CdZn₃S₃Te (#8) was studied in HSE06, where its unit-cell volume equals 374.6 Å³ and its number of formula units Z equals 2.

Within PET-OMat-S (machine-learned potential), HgHfCl₆ (#148) is found to have a unit-cell volume (hexagonal axes, 24 atoms) of 650.7 Å³.

Tl2AgMnBr5 (Cmc21) was studied in r2SCAN+U+rVV10, where its unit-cell volume (36 atoms) equals 1049 Å³.

Within vdW-DF-C09, HgCd₄Se₂Te₃ (#160) is found to have a unit-cell volume (hexagonal axes, 30 atoms) of 966.5 Å³.

Within PET-OMat-S (machine-learned potential), BaSrCd₄In₂Ga₂ (#38) is found to have a unit-cell volume of 543.4 Å³ and a number of formula units Z of 2.

In₃GaAs₄ (#139) was studied in r2SCAN, where its unit-cell volume equals 353.2 Å³ and its number of formula units Z equals 2.

CaLaNi₄As₄ (#123) was studied in PBEsol, where its unit-cell volume equals 163.6 Å³ and its number of atoms in the cell equals 10.

antiperovskite SnY₃C was studied in r2SCAN-L, where its unit-cell volume (Z = 1) equals 115.8 Å³ and its volume per atom equals 23.17 Å³.

Within MS-PBEl, TaRhPb (#216) is found to have a unit-cell volume (Z = 4) of 241.4 Å³.

Within PBEsol, FePdPtAu₅ (#25) (remark: not the ground state) is found to have a unit-cell volume (Z = 1) of 126.9 Å³.

CuRuRhNi (#216) was studied in PBEsol, where its unit-cell volume (16 atoms) equals 199.2 Å³.

PZT 50/50 (#99) was studied in r2SCAN, where its unit-cell volume (10 atoms) equals 137.9 Å³.

Within r2SCAN, BaAc₂O₄ (#166) is found to have a unit-cell volume (hexagonal axes, 21 atoms) of 405.7 Å³.

Within r2SCAN, In2Al2SbPAs2 (Pm) is found to have a unit-cell volume of 210.1 Å³ and a number of formula units Z of 1.

Within PET-OMat-S (machine-learned potential), PbHgTe2 (P4/mmm) is found to have a unit-cell volume of 254.7 Å³ and a number of formula units Z of 2.

Y₂SbTe (#123) was studied in r2SCAN+rVV10, where its unit-cell volume equals 116.7 Å³ and its number of formula units Z equals 1.

ZrNi2 (Fd-3m) was studied in r2SCAN, where its unit-cell volume equals 330.5 Å³ and its number of formula units Z equals 8.

Within PBE, TaS2Cl2 (C2/m) is found to have a unit-cell volume of 533.8 Å³ and a number of atoms in the cell of 20.

Within PBE, LiNi₂P₂ (#139) is found to have a unit-cell volume of 130.9 Å³ and a number of formula units Z of 2.

Within r2SCAN, Ge₂Sn₇C (#44) is found to have a unit-cell volume of 570.7 Å³, a number of atoms in the cell of 20 and a volume per atom of 28.54 Å³.

Within BEEF-vdW, Au₅In (#155) is found to have a unit-cell volume (hexagonal axes) of 347.2 Å³ and a number of formula units Z of 3.

PdCrO2 (R-3m) was studied in r2SCAN+D4, where its unit-cell volume (hexagonal axes, Z = 3) equals 138.4 Å³.

Ti2B2O7 (C2/m) was studied in r2SCAN, where its unit-cell volume equals 196.7 Å³ and its number of formula units Z equals 2.

Co₄Pt₅Zn (#123) was studied in r2SCAN, where its unit-cell volume (10 atoms) equals 135.4 Å³ and its volume per atom equals 13.54 Å³.

Sc₄Co₃Zn (#123) was studied in r2SCAN, where its unit-cell volume equals 131.4 Å³ and its number of atoms in the cell equals 8.

calcium hexafluorotitanate (#148) was studied in r2SCAN+rVV10, where its unit-cell volume (hexagonal axes) equals 339.8 Å³, its number of atoms in the cell equals 24 and its volume per atom equals 14.16 Å³.

Within MACE-MPA-0 (machine-learned potential), ThIr₅ (#191) is found to have a unit-cell volume of 107.9 Å³ and a number of atoms in the cell of 6.

Within PBEsol, Zn2Mg2SeTe3 (R3m) is found to have a unit-cell volume (hexagonal axes) of 691.5 Å³, a number of formula units Z of 3 and a volume per atom of 28.81 Å³.

Within r2SCAN, BaIrBiF (#129) is found to have a unit-cell volume (8 atoms) of 186.3 Å³.

beta-SrGeP₂O₈ was studied in PBEsol, where its unit-cell volume (Z = 2) equals 293.3 Å³.

AgSnGaF₆ (#143) was studied in r2SCAN+rVV10, where its unit-cell volume (Z = 1) equals 116.7 Å³.

Within r2SCAN+rVV10, CoRuP₂ (#11) is found to have a unit-cell volume (8 atoms) of 99.52 Å³.